Computed values

## MgTiCuZn in #216
r²SCAN results
energy above the convex hull: 74 meV/atom
atomisation energy per atom: 3.05 eV atom⁻¹
electronic density of states at the Fermi level N(E<sub>F</sub>): 0.51 per eV per atom
bare Sommerfeld coefficient: 4.80 mJ/(mol K²)
calculated density: 5.54 g/cm^3

## Sm<sub>3</sub>Cu<sub>4</sub>Ge<sub>4</sub> in #71
r²SCAN results
energy above the convex hull: 0.0 meV/atom
electronic density of states at the Fermi level N(E<sub>F</sub>): 0.20 per eV per atom
bare Sommerfeld coefficient: 5.3 mJ/(mol K²)
calculated density: 8.27 g/cm^3

## Y<sub>4</sub>Ni<sub>3</sub>Al in #25
r²SCAN results
energy above the convex hull: 58 meV/atom
atomisation energy per atom: 4.62 eV atom⁻¹
electronic density of states at the Fermi level N(E<sub>F</sub>): 0.65 per eV per atom
bare Sommerfeld coefficient: 12.24 mJ/(mol K²)
calculated density: 5.46 g/cm^3

## Mg<sub>2</sub>IrCu in #225
r²SCAN results
energy above the convex hull: 34 meV/atom
atomisation energy per atom: 3.87 eV atom⁻¹
electronic density of states at the Fermi level N(E<sub>F</sub>): 0.33 per eV per atom
bare Sommerfeld coefficient: 3.12 mJ/(mol K²)
calculated density: 8.53 g/cm^3
heat of formation with spin-orbit effects included: -0.238 eV atom⁻¹

## SrCaAg in #62
r²SCAN results
energy above the convex hull: 8 meV/atom
atomisation energy per atom: 2.46 eV atom⁻¹
electronic density of states at the Fermi level N(E<sub>F</sub>): 0.73 per eV per atom
bare Sommerfeld coefficient: 5.16 mJ/(mol K²)
calculated density: 3.84 g/cm^3

## Cu8Ga2Al in C2/m
r²SCAN results
energy above the convex hull: 22 meV/atom
atomisation energy per atom: 3.80 eV atom⁻¹
electronic density of states at the Fermi level N(E<sub>F</sub>): 0.28 per eV per atom
bare Sommerfeld coefficient: 7.2 mJ/(mol K²)
calculated density: 8.33 g/cm^3

## Ni<sub>4</sub>Pd<sub>5</sub> in #139
r²SCAN results
energy above the convex hull: 38 meV/atom
atomisation energy per atom: 4.32 eV atom⁻¹
electronic density of states at the Fermi level N(E<sub>F</sub>): 0.61 per eV per atom
bare Sommerfeld coefficient: 13.05 mJ/(mol K²)
calculated density: 10.66 g/cm^3

## ScZrCo in #36
r²SCAN results
energy above the convex hull: 116 meV/atom
atomisation energy per atom: 4.93 eV atom⁻¹
electronic density of states at the Fermi level N(E<sub>F</sub>): 0.94 per eV per atom
bare Sommerfeld coefficient: 6.66 mJ/(mol K²)
calculated density: 5.59 g/cm^3